Calculated properties

- trigonal CdMgS6Zn4 (P3m1): r2SCAN+D3(BJ) unit cell volume (12 atoms) 248.1 Å³